DFT results

PdTi2C(10-10) surface in P6_3/mmc, Pd (out of Ti2Pd) termination above 2 Ti (out of Ti2Pd) and 2 C by DFT-r2SCAN => γ_surf 2.0 J/m²
B1 CaPo(100) surface by DFT-r2SCAN => γ_surf 0.3 J/m²
Ga2Fe5Si(010) surface in C2/m by DFT-r2SCAN => γ_surf 1.7 J/m²
ZnV2N(10-10) surface in P6_3/mmc, 9.9 Å film by HISS (remark: doubtful: it includes the strain energy of another functional's geometry) => γ_surf 2.7 J/m²
Fe12Y11C18(001) surface in Pmm2 by DFT-r2SCAN => γ_surf 1.1 J/m²
ordered CuTe0.75S0.25(101) surface in Pmn2_1 by r2SCAN+rVV10 => γ_surf 0.4 J/m²
monoclinic NiMnLa2O6(010) surface, 5.4 Å film by SevenNet-0 (machine-learned potential) => γ_surf 1.0 J/m²
CaY2Ge4O12 in Cmme, (021) surface by r2SCAN+rVV10 => γ_surf 1.3 J/m²
AlFe3(210) surface in Fm-3m by DFT-r2SCAN => γ_surf 2.2 J/m²
Ba2SiTe4(10-1) surface in P2_1/m, Ba termination above Te by r2SCAN+rVV10 => γ_surf 0.3 J/m²
Co7H in R-3m, (0001) surface by DFT-PBEsol => γ_surf 1.6 J/m²
Zr3Hf2N4(201) surface in C2/m by DFT-r2SCAN => γ_surf 1.7 J/m²